Simulation summary

| Compound | Theory | Remark | Result |
|---|---|---|---|
| non-crystalline silicon aluminum oxynitride (Si0.63Al0.37O1.232N0.389) | r2SCAN+rVV10 | a learned potential made the glass; this method failed its lab check; its conductivities tend to be low | thermal conductivity (Allen-Feldman, 600 K) 1.33 W/mK |
| non-crystalline Ge0.47Te0.31Si0.13Sb0.09 | r2SCAN+rVV10 | a learned potential made the glass; this method failed its lab check; its conductivities tend to be low | thermal conductivity (Allen-Feldman, 600 K) 0.177 W/mK |
| amorphous Si52Y37Al11 oxide | r2SCAN+rVV10 | a learned potential made the glass; this method failed its lab check; its conductivities tend to be low | thermal conductivity (Allen-Feldman, 600 K) 0.880 W/mK |
| non-crystalline GaInZnOx (Ga:In:Zn = 45:45:10) | r2SCAN+rVV10 | a learned potential made the glass; this method failed its lab check; its conductivities tend to be low | thermal conductivity (Allen-Feldman, 600 K) 0.934 W/mK |
| non-crystalline Hf0.74Sr0.26O1.74 | r2SCAN+rVV10 | a learned potential made the glass; this method failed its lab check; its conductivities tend to be low | thermal conductivity (Allen-Feldman, 100 K) 0.392 W/mK; thermal conductivity (Allen-Feldman, 150 K) 0.523 W/mK; thermal conductivity (Allen-Feldman, 200 K) 0.618 W/mK; thermal conductivity (Allen-Feldman, 250 K) 0.686 W/mK; thermal conductivity (Allen-Feldman, 400 K) 0.793 W/mK; thermal conductivity (Allen-Feldman, 500 K) 0.826 W/mK |
| non-crystalline hafnium scandium oxynitride (Hf0.7Sc0.3O0.74N0.74) | r2SCAN+rVV10 | a learned potential made the glass; this method failed its lab check; its conductivities tend to be low | thermal conductivity (Allen-Feldman, 100 K) 0.395 W/mK; thermal conductivity (Allen-Feldman, 150 K) 0.540 W/mK; thermal conductivity (Allen-Feldman, 200 K) 0.653 W/mK; thermal conductivity (Allen-Feldman, 250 K) 0.737 W/mK; thermal conductivity (Allen-Feldman, 400 K) 0.875 W/mK; thermal conductivity (Allen-Feldman, 500 K) 0.918 W/mK |
| non-crystalline Se0.68Ge0.23Te0.09 | r2SCAN+rVV10 | a learned potential made the glass; this method failed its lab check; its conductivities tend to be low | thermal conductivity (Allen-Feldman, 100 K) 0.118 W/mK; thermal conductivity (Allen-Feldman, 150 K) 0.125 W/mK; thermal conductivity (Allen-Feldman, 200 K) 0.128 W/mK; thermal conductivity (Allen-Feldman, 250 K) 0.130 W/mK; thermal conductivity (Allen-Feldman, 400 K) 0.132 W/mK; thermal conductivity (Allen-Feldman, 500 K) 0.132 W/mK |
| non-crystalline Te0.77S0.17Ge0.06 | r2SCAN+rVV10 | a learned potential made the glass; the alloy has partly unmixed; this method failed its lab check; its conductivities tend to be low | thermal conductivity (Allen-Feldman, 100 K) 0.131 W/mK; thermal conductivity (Allen-Feldman, 150 K) 0.135 W/mK; thermal conductivity (Allen-Feldman, 200 K) 0.137 W/mK; thermal conductivity (Allen-Feldman, 250 K) 0.138 W/mK; thermal conductivity (Allen-Feldman, 400 K) 0.139 W/mK; thermal conductivity (Allen-Feldman, 500 K) 0.139 W/mK |
| non-crystalline silicon lanthanum zirconium oxynitride (Si0.52La0.25Zr0.23O1.557N0.212) | r2SCAN+rVV10 | a learned potential made the glass; this method failed its lab check; its conductivities tend to be low | thermal conductivity (Allen-Feldman, 600 K) 0.836 W/mK |
| non-crystalline hafnium lanthanum oxynitride (Hf0.57La0.43O0.911N0.583) | r2SCAN+rVV10 | a learned potential made the glass; this method failed its lab check; its conductivities tend to be low | thermal conductivity (Allen-Feldman, 100 K) 0.407 W/mK; thermal conductivity (Allen-Feldman, 150 K) 0.534 W/mK; thermal conductivity (Allen-Feldman, 200 K) 0.626 W/mK; thermal conductivity (Allen-Feldman, 250 K) 0.691 W/mK; thermal conductivity (Allen-Feldman, 400 K) 0.792 W/mK; thermal conductivity (Allen-Feldman, 500 K) 0.821 W/mK |
| non-crystalline ZnSnOx (Zn:Sn = 51:49) | r2SCAN+rVV10 | a learned potential made the glass; this method failed its lab check; its conductivities tend to be low | thermal conductivity (Allen-Feldman, 100 K) 0.463 W/mK; thermal conductivity (Allen-Feldman, 150 K) 0.610 W/mK; thermal conductivity (Allen-Feldman, 200 K) 0.709 W/mK; thermal conductivity (Allen-Feldman, 250 K) 0.777 W/mK; thermal conductivity (Allen-Feldman, 400 K) 0.882 W/mK; thermal conductivity (Allen-Feldman, 500 K) 0.913 W/mK |
| non-crystalline aluminum calcium silicon oxynitride (Al0.54Ca0.3Si0.16O0.745N0.457) | r2SCAN+rVV10 | a learned potential made the glass; this method failed its lab check; its conductivities tend to be low | thermal conductivity (Allen-Feldman, 100 K) 0.487 W/mK; thermal conductivity (Allen-Feldman, 150 K) 0.720 W/mK; thermal conductivity (Allen-Feldman, 200 K) 0.884 W/mK; thermal conductivity (Allen-Feldman, 250 K) 1.00 W/mK; thermal conductivity (Allen-Feldman, 400 K) 1.19 W/mK; thermal conductivity (Allen-Feldman, 500 K) 1.25 W/mK |
| non-crystalline Hf0.62Ti0.38Ox | r2SCAN+rVV10 | a learned potential made the glass; this method failed its lab check; its conductivities tend to be low | thermal conductivity (Allen-Feldman, 100 K) 0.387 W/mK; thermal conductivity (Allen-Feldman, 150 K) 0.556 W/mK; thermal conductivity (Allen-Feldman, 200 K) 0.688 W/mK; thermal conductivity (Allen-Feldman, 250 K) 0.786 W/mK; thermal conductivity (Allen-Feldman, 400 K) 0.950 W/mK; thermal conductivity (Allen-Feldman, 500 K) 1.00 W/mK |
| non-crystalline Si0.52Al0.48O1.76 | r2SCAN+rVV10 | a learned potential made the glass; this method failed its lab check; its conductivities tend to be low | thermal conductivity (Allen-Feldman, 100 K) 0.447 W/mK; thermal conductivity (Allen-Feldman, 150 K) 0.653 W/mK; thermal conductivity (Allen-Feldman, 200 K) 0.803 W/mK; thermal conductivity (Allen-Feldman, 250 K) 0.914 W/mK; thermal conductivity (Allen-Feldman, 400 K) 1.11 W/mK; thermal conductivity (Allen-Feldman, 500 K) 1.18 W/mK |
| non-crystalline Si0.62Al0.38O1.81 | r2SCAN+rVV10 | a learned potential made the glass; this method failed its lab check; its conductivities tend to be low | thermal conductivity (Allen-Feldman, 600 K) 1.10 W/mK |
| amorphous Sn38In35Ga27 oxide | r2SCAN+rVV10 | a learned potential made the glass; this method failed its lab check; its conductivities tend to be low | thermal conductivity (Allen-Feldman, 100 K) 0.441 W/mK; thermal conductivity (Allen-Feldman, 150 K) 0.587 W/mK; thermal conductivity (Allen-Feldman, 200 K) 0.691 W/mK; thermal conductivity (Allen-Feldman, 250 K) 0.763 W/mK; thermal conductivity (Allen-Feldman, 400 K) 0.877 W/mK; thermal conductivity (Allen-Feldman, 500 K) 0.911 W/mK |
| non-crystalline Ba0.3Si0.3Zr0.22La0.18O1.61 | r2SCAN+rVV10 | a learned potential made the glass; this method failed its lab check; its conductivities tend to be low | thermal conductivity (Allen-Feldman, 600 K) 0.610 W/mK |
| amorphous B75Si25 at 2.494 g/cm³ | r2SCAN+rVV10 | a learned potential made the glass; this method failed its lab check; its conductivities tend to be low | thermal conductivity (Allen-Feldman, 600 K) 1.21 W/mK |
| a-Al₂O₃-Nb₂O₅ (molar ratio 56:44) | r2SCAN+rVV10 | a learned potential made the glass; this method failed its lab check; its conductivities tend to be low | thermal conductivity (Allen-Feldman, 100 K) 0.438 W/mK; thermal conductivity (Allen-Feldman, 150 K) 0.639 W/mK; thermal conductivity (Allen-Feldman, 200 K) 0.788 W/mK; thermal conductivity (Allen-Feldman, 250 K) 0.898 W/mK; thermal conductivity (Allen-Feldman, 400 K) 1.09 W/mK; thermal conductivity (Allen-Feldman, 500 K) 1.15 W/mK |
| non-crystalline silicon lanthanum oxynitride (Si0.66La0.34O1.447N0.255) | r2SCAN+rVV10 | a learned potential made the glass; this method failed its lab check; its conductivities tend to be low | thermal conductivity (Allen-Feldman, 100 K) 0.353 W/mK; thermal conductivity (Allen-Feldman, 150 K) 0.480 W/mK; thermal conductivity (Allen-Feldman, 200 K) 0.571 W/mK; thermal conductivity (Allen-Feldman, 250 K) 0.637 W/mK; thermal conductivity (Allen-Feldman, 400 K) 0.753 W/mK; thermal conductivity (Allen-Feldman, 500 K) 0.795 W/mK |
| non-crystalline Sn0.4Zn0.29Al0.18Ga0.13O1.56 | r2SCAN+rVV10 | a learned potential made the glass; this method failed its lab check; its conductivities tend to be low | thermal conductivity (Allen-Feldman, 100 K) 0.434 W/mK; thermal conductivity (Allen-Feldman, 150 K) 0.583 W/mK; thermal conductivity (Allen-Feldman, 200 K) 0.687 W/mK; thermal conductivity (Allen-Feldman, 250 K) 0.761 W/mK; thermal conductivity (Allen-Feldman, 400 K) 0.878 W/mK; thermal conductivity (Allen-Feldman, 500 K) 0.913 W/mK |
| non-crystalline Sn0.65In0.2W0.15O2.05 | r2SCAN+rVV10 | a learned potential made the glass; this method failed its lab check; its conductivities tend to be low | thermal conductivity (Allen-Feldman, 100 K) 0.399 W/mK; thermal conductivity (Allen-Feldman, 150 K) 0.523 W/mK; thermal conductivity (Allen-Feldman, 200 K) 0.608 W/mK; thermal conductivity (Allen-Feldman, 250 K) 0.668 W/mK; thermal conductivity (Allen-Feldman, 400 K) 0.765 W/mK; thermal conductivity (Allen-Feldman, 500 K) 0.795 W/mK |
| non-crystalline Si0.5Ca0.4P0.1O1.65 | r2SCAN+rVV10 | a learned potential made the glass; this method failed its lab check; its conductivities tend to be low | thermal conductivity (Allen-Feldman, 600 K) 0.899 W/mK |
| melt-quenched amorphous Hf0.55Lu0.4Si0.05OxNy (N/(N+O) = 0.5) | r2SCAN+rVV10 | a learned potential made the glass; this method failed its lab check; its conductivities tend to be low | thermal conductivity (Allen-Feldman, 600 K) 0.835 W/mK |
| non-crystalline Ge0.35Sb0.35Se0.3 | r2SCAN+rVV10 | a learned potential made the glass; this method failed its lab check; its conductivities tend to be low | thermal conductivity (Allen-Feldman, 100 K) 0.164 W/mK; thermal conductivity (Allen-Feldman, 150 K) 0.173 W/mK; thermal conductivity (Allen-Feldman, 200 K) 0.176 W/mK; thermal conductivity (Allen-Feldman, 250 K) 0.178 W/mK; thermal conductivity (Allen-Feldman, 400 K) 0.180 W/mK; thermal conductivity (Allen-Feldman, 500 K) 0.181 W/mK |
| non-crystalline indium tungsten oxide (W/(In+W) = 0.11) | r2SCAN+rVV10 | a learned potential made the glass; this method failed its lab check; its conductivities tend to be low | thermal conductivity (Allen-Feldman, 100 K) 0.440 W/mK; thermal conductivity (Allen-Feldman, 150 K) 0.570 W/mK; thermal conductivity (Allen-Feldman, 200 K) 0.659 W/mK; thermal conductivity (Allen-Feldman, 250 K) 0.720 W/mK; thermal conductivity (Allen-Feldman, 400 K) 0.812 W/mK; thermal conductivity (Allen-Feldman, 500 K) 0.839 W/mK |
| non-crystalline Se0.57S0.33Ge0.1 | r2SCAN+rVV10 | a learned potential made the glass; this method failed its lab check; its conductivities tend to be low | thermal conductivity (Allen-Feldman, 100 K) 0.118 W/mK; thermal conductivity (Allen-Feldman, 150 K) 0.123 W/mK; thermal conductivity (Allen-Feldman, 200 K) 0.125 W/mK; thermal conductivity (Allen-Feldman, 250 K) 0.126 W/mK; thermal conductivity (Allen-Feldman, 400 K) 0.128 W/mK; thermal conductivity (Allen-Feldman, 500 K) 0.128 W/mK |
| non-crystalline Zr0.57Mg0.43O1.57 | r2SCAN+rVV10 | a learned potential made the glass; this method failed its lab check; its conductivities tend to be low | thermal conductivity (Allen-Feldman, 100 K) 0.488 W/mK; thermal conductivity (Allen-Feldman, 150 K) 0.713 W/mK; thermal conductivity (Allen-Feldman, 200 K) 0.874 W/mK; thermal conductivity (Allen-Feldman, 250 K) 0.984 W/mK; thermal conductivity (Allen-Feldman, 400 K) 1.15 W/mK; thermal conductivity (Allen-Feldman, 500 K) 1.20 W/mK |
| non-crystalline aluminum silicon barium oxynitride (Al0.58Si0.35Ba0.07O0.82N0.547) | r2SCAN+rVV10 | a learned potential made the glass; this method failed its lab check; its conductivities tend to be low | thermal conductivity (Allen-Feldman, 600 K) 1.43 W/mK |
| non-crystalline hafnium aluminum oxynitride (Hf0.8Al0.2O0.76N0.76) | r2SCAN+rVV10 | a learned potential made the glass; this method failed its lab check; its conductivities tend to be low | thermal conductivity (Allen-Feldman, 600 K) 0.944 W/mK |
| non-crystalline Te0.58Sb0.35Ge0.07 | r2SCAN+rVV10 | a learned potential made the glass; this method failed its lab check; its conductivities tend to be low | thermal conductivity (Allen-Feldman, 600 K) 0.160 W/mK |
| non-crystalline Ta0.51Ba0.25Si0.17Zr0.07O2 | r2SCAN+rVV10 | a learned potential made the glass; this method failed its lab check; its conductivities tend to be low | thermal conductivity (Allen-Feldman, 600 K) 0.655 W/mK |